Calculated properties

* Rb2PtS2 in Immm: r²SCAN+rVV10 root-mean-square displacement of sulfur atoms along a at 298 K 0.088 Å, rms displacement u_rms of S along [010] at T = 298 K 0.094 Å, S c-axis RMS displacement at 298 K 0.131 Å
* Zr5CSb3 in P63/mcm: r2SCAN Zr c-axis RMS displacement at 298 K 0.077 Å, rms thermal displacement of Zr atoms normal to the c axis at 298 K 0.069 Å, C c-axis RMS displacement at 298 K 0.070 Å, rms thermal displacement of C atoms normal to the c axis at 298 K 0.078 Å, Sb c-axis RMS displacement at 298 K 0.080 Å, rms thermal displacement of Sb atoms normal to the c axis at 298 K 0.065 Å
* cotunnite (lead dichloride) in Pnma: r²SCAN+rVV10 root-mean-square displacement of lead atoms along a at 298 K 0.151 Å, rms displacement u_rms of Pb along [010] at T = 298 K 0.147 Å, Pb c-axis RMS displacement at 298 K 0.143 Å, root-mean-square displacement of chlorine atoms along a at 298 K 0.138 Å, rms displacement u_rms of Cl along [010] at T = 298 K 0.137 Å, Cl c-axis RMS displacement at 298 K 0.136 Å
* Sr2FeNbO6 (strontium iron niobate) in P21/c: r²SCAN+U root-mean-square displacement of niobium atoms along a at 298 K 0.056 Å, rms displacement u_rms of Nb along [010] at T = 298 K 0.056 Å, Nb c-axis RMS displacement at 298 K 0.056 Å, root-mean-square displacement of oxygen atoms along a at 298 K 0.089 Å, rms displacement u_rms of O along [010] at T = 298 K 0.095 Å, O c-axis RMS displacement at 298 K 0.090 Å
* orthorhombic ruthenium diboride: r2SCAN root-mean-square displacement of ruthenium atoms along a at 298 K 0.051 Å, rms displacement u_rms of Ru along [010] at T = 298 K 0.049 Å, Ru c-axis RMS displacement at 298 K 0.042 Å, root-mean-square displacement of boron atoms along a at 298 K 0.064 Å, rms displacement u_rms of B along [010] at T = 298 K 0.060 Å, B c-axis RMS displacement at 298 K 0.060 Å
* 3R-copper(I) chromite: r²SCAN+U Cu c-axis RMS displacement at 298 K 0.060 Å, rms thermal displacement of Cu atoms normal to the c axis at 298 K 0.115 Å, Cr c-axis RMS displacement at 298 K 0.063 Å, rms thermal displacement of Cr atoms normal to the c axis at 298 K 0.057 Å, O c-axis RMS displacement at 298 K 0.064 Å, rms thermal displacement of O atoms normal to the c axis at 298 K 0.071 Å
* SrLaFeSnO6 in Pc: r²SCAN+U root-mean-square displacement of iron atoms along a at 298 K 0.063 Å, rms displacement u_rms of Fe along [010] at T = 298 K 0.063 Å, Fe c-axis RMS displacement at 298 K 0.063 Å, root-mean-square displacement of tin atoms along a at 298 K 0.055 Å, rms displacement u_rms of Sn along [010] at T = 298 K 0.055 Å, Sn c-axis RMS displacement at 298 K 0.055 Å
* Sr2ZnBiAs in P21/m: r²SCAN+rVV10 root-mean-square displacement of strontium atoms along a at 298 K 0.141 Å, rms displacement u_rms of Sr along [010] at T = 298 K 0.108 Å, Sr c-axis RMS displacement at 298 K 0.115 Å, root-mean-square displacement of zinc atoms along a at 298 K 0.118 Å, rms displacement u_rms of Zn along [010] at T = 298 K 0.124 Å, Zn c-axis RMS displacement at 298 K 0.139 Å
* MgHgSn2As4 in I-4: r²SCAN+rVV10 As c-axis RMS displacement at 298 K 0.115 Å, rms thermal displacement of As atoms normal to the c axis at 298 K 0.111 Å
* Na2PdCl4 in P4/ncc: r2SCAN Na c-axis RMS displacement at 298 K 0.167 Å, rms thermal displacement of Na atoms normal to the c axis at 298 K 0.178 Å, Pd c-axis RMS displacement at 298 K 0.142 Å, rms thermal displacement of Pd atoms normal to the c axis at 298 K 0.133 Å, Cl c-axis RMS displacement at 298 K 0.178 Å, rms thermal displacement of Cl atoms normal to the c axis at 298 K 0.147 Å
* K2Hf3OF12 in R-3m: r2SCAN F c-axis RMS displacement at 298 K 0.107 Å, rms thermal displacement of F atoms normal to the c axis at 298 K 0.101 Å
* La5Ge2C2 in Pbam: r2SCAN root-mean-square displacement of lanthanum atoms along a at 298 K 0.106 Å, rms displacement u_rms of La along [010] at T = 298 K 0.098 Å, La c-axis RMS displacement at 298 K 0.092 Å, root-mean-square displacement of germanium atoms along a at 298 K 0.106 Å, rms displacement u_rms of Ge along [010] at T = 298 K 0.109 Å, Ge c-axis RMS displacement at 298 K 0.086 Å
* CuCrHfS4 in Cm: r2SCAN root-mean-square displacement of copper atoms along a at 298 K 0.083 Å, rms displacement u_rms of Cu along [010] at T = 298 K 0.139 Å, Cu c-axis RMS displacement at 298 K 0.134 Å, root-mean-square displacement of chromium atoms along a at 298 K 0.078 Å, rms displacement u_rms of Cr along [010] at T = 298 K 0.079 Å, Cr c-axis RMS displacement at 298 K 0.081 Å
* Th(NO3)2(OH)2·2H2O in C2/c: r²SCAN+rVV10 root-mean-square displacement of hydrogen atoms along a at 298 K 0.161 Å, rms displacement u_rms of H along [010] at T = 298 K 0.179 Å, H c-axis RMS displacement at 298 K 0.201 Å, root-mean-square displacement of oxygen atoms along a at 298 K 0.116 Å, rms displacement u_rms of O along [010] at T = 298 K 0.130 Å, O c-axis RMS displacement at 298 K 0.148 Å
* SrV4O9 in P4/n: r²SCAN+U Sr c-axis RMS displacement at 298 K 0.090 Å, rms thermal displacement of Sr atoms normal to the c axis at 298 K 0.088 Å, V c-axis RMS displacement at 298 K 0.098 Å, rms thermal displacement of V atoms normal to the c axis at 298 K 0.064 Å, O c-axis RMS displacement at 298 K 0.110 Å, rms thermal displacement of O atoms normal to the c axis at 298 K 0.095 Å
* Ba2Cu2NiF12 in P-1: r²SCAN+U root-mean-square displacement of barium atoms along a at 298 K 0.111 Å, rms displacement u_rms of Ba along [010] at T = 298 K 0.090 Å, Ba c-axis RMS displacement at 298 K 0.100 Å, root-mean-square displacement of copper atoms along a at 298 K 0.082 Å, rms displacement u_rms of Cu along [010] at T = 298 K 0.081 Å, Cu c-axis RMS displacement at 298 K 0.084 Å
* MgZn7O8 in P3m1: r2SCAN Mg c-axis RMS displacement at 298 K 0.087 Å, rms thermal displacement of Mg atoms normal to the c axis at 298 K 0.081 Å, Zn c-axis RMS displacement at 298 K 0.089 Å, rms thermal displacement of Zn atoms normal to the c axis at 298 K 0.085 Å, O c-axis RMS displacement at 298 K 0.086 Å, rms thermal displacement of O atoms normal to the c axis at 298 K 0.083 Å
* Ba5Bi2O10 in Cc: r2SCAN root-mean-square displacement of barium atoms along a at 298 K 0.116 Å, rms displacement u_rms of Ba along [010] at T = 298 K 0.109 Å, Ba c-axis RMS displacement at 298 K 0.109 Å, root-mean-square displacement of bismuth atoms along a at 298 K 0.085 Å, rms displacement u_rms of Bi along [010] at T = 298 K 0.083 Å, Bi c-axis RMS displacement at 298 K 0.075 Å
* Mg3CoO4 in Cmmm: r²SCAN+U root-mean-square displacement of oxygen atoms along a at 298 K 0.065 Å, rms displacement u_rms of O along [010] at T = 298 K 0.065 Å, O c-axis RMS displacement at 298 K 0.065 Å
* Ba3P3N7 in P2/c: r2SCAN root-mean-square displacement of barium atoms along a at 298 K 0.077 Å, rms displacement u_rms of Ba along [010] at T = 298 K 0.087 Å, Ba c-axis RMS displacement at 298 K 0.083 Å, root-mean-square displacement of phosphorus atoms along a at 298 K 0.060 Å, rms displacement u_rms of P along [010] at T = 298 K 0.063 Å, P c-axis RMS displacement at 298 K 0.060 Å
* Cs4SrI6 in R-3c: r²SCAN+rVV10 Cs c-axis RMS displacement at 298 K 0.183 Å, rms thermal displacement of Cs atoms normal to the c axis at 298 K 0.199 Å, Sr c-axis RMS displacement at 298 K 0.144 Å, rms thermal displacement of Sr atoms normal to the c axis at 298 K 0.152 Å, I c-axis RMS displacement at 298 K 0.178 Å, rms thermal displacement of I atoms normal to the c axis at 298 K 0.181 Å
* Sr2Cu3O4Cl2 in I4/mmm: r2SCAN Cl c-axis RMS displacement at 298 K 0.132 Å, rms thermal displacement of Cl atoms normal to the c axis at 298 K 0.118 Å
* LaB2O4Cl in P-1: r2SCAN root-mean-square displacement of lanthanum atoms along a at 298 K 0.074 Å, rms displacement u_rms of La along [010] at T = 298 K 0.075 Å, La c-axis RMS displacement at 298 K 0.087 Å, root-mean-square displacement of boron atoms along a at 298 K 0.070 Å, rms displacement u_rms of B along [010] at T = 298 K 0.072 Å, B c-axis RMS displacement at 298 K 0.104 Å
* Rb2Mn(SO4)2·6H2O in P21/c: r²SCAN+U root-mean-square displacement of hydrogen atoms along a at 298 K 0.193 Å, rms displacement u_rms of H along [010] at T = 298 K 0.198 Å, H c-axis RMS displacement at 298 K 0.193 Å, root-mean-square displacement of sulfur atoms along a at 298 K 0.140 Å, rms displacement u_rms of S along [010] at T = 298 K 0.136 Å, S c-axis RMS displacement at 298 K 0.130 Å
* LuBi2O4Cl in P4/mmm: r2SCAN Lu c-axis RMS displacement at 298 K 0.087 Å, rms thermal displacement of Lu atoms normal to the c axis at 298 K 0.071 Å, Bi c-axis RMS displacement at 298 K 0.076 Å, rms thermal displacement of Bi atoms normal to the c axis at 298 K 0.073 Å, O c-axis RMS displacement at 298 K 0.094 Å, rms thermal displacement of O atoms normal to the c axis at 298 K 0.079 Å
* Ca3MoN4 in Pmn21: r2SCAN root-mean-square displacement of nitrogen atoms along a at 298 K 0.088 Å, rms displacement u_rms of N along [010] at T = 298 K 0.087 Å, N c-axis RMS displacement at 298 K 0.097 Å
* Sr2Cu(PO4)2 in C2/m: r2SCAN root-mean-square displacement of phosphorus atoms along a at 298 K 0.073 Å, rms displacement u_rms of P along [010] at T = 298 K 0.078 Å, P c-axis RMS displacement at 298 K 0.082 Å, root-mean-square displacement of oxygen atoms along a at 298 K 0.092 Å, rms displacement u_rms of O along [010] at T = 298 K 0.108 Å, O c-axis RMS displacement at 298 K 0.109 Å
* MnFeSi in P-62m: r2SCAN Mn c-axis RMS displacement at 298 K 0.071 Å, rms thermal displacement of Mn atoms normal to the c axis at 298 K 0.078 Å, Fe c-axis RMS displacement at 298 K 0.073 Å, rms thermal displacement of Fe atoms normal to the c axis at 298 K 0.062 Å, Si c-axis RMS displacement at 298 K 0.081 Å, rms thermal displacement of Si atoms normal to the c axis at 298 K 0.066 Å
* NaSrBO3 (sodium strontium orthoborate) in P21/c: r2SCAN root-mean-square displacement of sodium atoms along a at 298 K 0.096 Å, rms displacement u_rms of Na along [010] at T = 298 K 0.097 Å, Na c-axis RMS displacement at 298 K 0.100 Å, root-mean-square displacement of strontium atoms along a at 298 K 0.083 Å, rms displacement u_rms of Sr along [010] at T = 298 K 0.092 Å, Sr c-axis RMS displacement at 298 K 0.086 Å
* InMoO4 in C2/c: r²SCAN+U root-mean-square displacement of indium atoms along a at 298 K 0.073 Å, rms displacement u_rms of In along [010] at T = 298 K 0.081 Å, In c-axis RMS displacement at 298 K 0.072 Å, root-mean-square displacement of molybdenum atoms along a at 298 K 0.060 Å, rms displacement u_rms of Mo along [010] at T = 298 K 0.069 Å, Mo c-axis RMS displacement at 298 K 0.056 Å
* NiPtSi2 in P21/m: r2SCAN root-mean-square displacement of silicon atoms along a at 298 K 0.072 Å, rms displacement u_rms of Si along [010] at T = 298 K 0.071 Å, Si c-axis RMS displacement at 298 K 0.071 Å
* CaAsP in Pm: r2SCAN root-mean-square displacement of calcium atoms along a at 298 K 0.101 Å, rms displacement u_rms of Ca along [010] at T = 298 K 0.091 Å, Ca c-axis RMS displacement at 298 K 0.104 Å, root-mean-square displacement of arsenic atoms along a at 298 K 0.097 Å, rms displacement u_rms of As along [010] at T = 298 K 0.086 Å, As c-axis RMS displacement at 298 K 0.104 Å